## ordered Hf0.5Ti0.5CoIrZn [P-4m2]
r2SCAN results
ΔE_hull: 48 meV atom⁻¹
cohesive energy per atom: 5.25 eV per atom
DOS(E_F): 0.30 per eV per atom
unenhanced Sommerfeld coefficient γ: 2.84 mJ/(mol K²)
density: 12.75 g cm⁻³
SOC-corrected formation energy: -0.533 eV per atom

## ordered Ta0.5Nb0.5Cr2 [I-4m2]
PBEsol+DMFT results
electronic specific-heat coefficient γ: 9.888 mJ/(mol K²)

## lanthanum palladium antimonide (LaPdSb) [F-43m]
PET-OMAD-S (machine-learned potential) results
lowest zone-centre optic mode frequency (negative when imaginary): 108.2 1/cm
α_V/3 (300 K): 13.43 10⁻⁶/K
thermodynamic Grüneisen parameter γ_th at room temperature: 2.085
heat capacity at constant pressure (300 K): 75.06 J/(mol K)
third-law entropy at 298.15 K: 133.71 J/(mol K)

## Na2CuRhO4 [P2/m]
r2SCAN results
ΔE_hull: 0.0 meV atom⁻¹
cohesive energy per atom: 4.11 eV per atom
DOS(E_F): 0.06 per eV per atom
unenhanced Sommerfeld coefficient γ: 1.20 mJ/(mol K²)
density: 5.51 g cm⁻³

## copper platinum selenide (CuPtSe2) [P21/m]
PET-MAD, harmonic, on a structure that the potential relaxed and DFT didn't results
ω_upper/ω_lower of the lowest phonon gap (MLIP, 1 if none): 1
zero-point energy from a machine-learned potential: 29.0 meV atom⁻¹
vibrational contribution to the entropy at T = 298 K (ML potential): 140.4 J/(mol K)

## intermetallic TiZnAl2 [I4/mmm]
PBEsol+DMFT results
electronic specific-heat coefficient γ: 10.432 mJ/(mol K²)

## Tb5Ge3B [P63/mcm]
r2SCAN results
ΔE_hull: 157 meV atom⁻¹
DOS(E_F): 0.78 per eV per atom
unenhanced Sommerfeld coefficient γ: 16.56 mJ/(mol K²)
density: 8.20 g cm⁻³

## holmium ruthenium boride (Ho2RuB6) [Pbam]
r2SCAN results
ΔE_hull: 0.0 meV atom⁻¹
DOS(E_F): 0.08 per eV per atom
unenhanced Sommerfeld coefficient γ: 1.80 mJ/(mol K²)
density: 8.68 g cm⁻³

## intermetallic RuCo2NiAl2 [P3m1], pressurized to 2.5 GPa
PBEsol+DMFT results
electronic specific-heat coefficient γ: 32.580 mJ/(mol K²)

## Zn4(P2S6)3 [C2/m]
r²SCAN+rVV10 results
vibrational entropy S_vib at T = 50 K: 92 J/(mol K)
vibrational entropy S_vib at T = 100 K: 252 J/(mol K)
vibrational entropy S_vib at T = 200 K: 538 J/(mol K)
vibrational entropy S_vib at T = 298 K: 756 J/(mol K)
vibrational entropy S_vib at T = 600 K: 1198 J/(mol K)
vibrational entropy S_vib at T = 1000 K: 1546 J/(mol K)

## BaNb4O5F [P4/mmm]
r2SCAN results
ΔE_hull: 45 meV atom⁻¹
cohesive energy per atom: 6.57 eV per atom
DOS(E_F): 0.18 per eV per atom
unenhanced Sommerfeld coefficient γ: 4.6 mJ/(mol K²)
density: 6.89 g cm⁻³

## intermetallic Sr3PdGa3 [C2/m]
r2SCAN results
ΔE_hull: 47 meV atom⁻¹
cohesive energy per atom: 3.12 eV per atom
DOS(E_F): 0.77 per eV per atom
unenhanced Sommerfeld coefficient γ: 12.74 mJ/(mol K²)
density: 4.98 g cm⁻³